Calculations on tetragonal BiSbO4 (I41/a) with AM05 yield a unit-cell volume (24 atoms) of 324.6 Å³.
Calculations on Sc2B3N5 (R3m) with GGA-PBEsol yield a cell volume V (hexagonal axes) of 263.8 Å³ and a number of atoms in the cell of 30.